First-principles data

compound & symmetry & case & theory & remark & result \\
\hline
Ba2PtGe3 & Fmmm & - & r²SCAN & - & theoretical density 7.00 g cm⁻³; ΔE vs. competing phases 21 meV atom⁻¹; cohesive energy per atom 4.37 eV/atom; DOS at the Fermi level 0.49 per eV per atom \\
orthorhombic antiperovskite Ba$_{3}$SiO (010) & - & terminated by half a plane of Ba over O, from the bulk band edges & HSE & - & surface IP 1.74 eV \\
EuCuOTe & P4/nmm, no. 129 & - & r²SCAN & - & D(E$_{F}$) with spin-orbit interaction 0.93 per eV per atom \\
Co$_{5}$Ni$_{2}$Si$_{2}$Ge$_{2}$ & P3m1, no. 156 & - & r²SCAN & - & formation enthalpy -0.19 eV/atom \\
ZrNiZn2 & Pmmn & - & r²SCAN & - & mean atoms-in-molecules (AIM) basin volume for Zr 14.7 Å³; mean atoms-in-molecules (AIM) basin volume for Ni 16.5 Å³; mean atoms-in-molecules (AIM) basin volume for Zn 14.8 Å³ \\
PtSi (011)/TiO$_{2}$ (101) [I4$_{1}$/amd] contact & - & - & r2SCAN+rVV10 with HSE06 band edges & this method failed a lab check: a barrier's change between two metals on one substrate & Schottky barrier height for electrons 0.11 eV; Schottky barrier height for holes 3.48 eV \\
ErOs$_{2}$Si$_{2}$ & I4/mmm, no. 139 & - & r²SCAN & - & V$_{zz}$ at the Si nucleus 1.36 ×10²¹ V/m²; Si-site field-gradient asymmetry parameter 0.00 \\
AgAsS$_{2}$ & P2$_{1}$/c, no. 14 & - & r2SCAN with spin–orbit coupling & - & spin-orbit-induced spin splitting in the valence band 0.00 meV; valence-band spin-splitting coefficient α 0.00 eV Å; spin-orbit-induced spin splitting in the conduction band 0.00 meV; spin-splitting coefficient α for conduction electrons 0.00 eV Å \\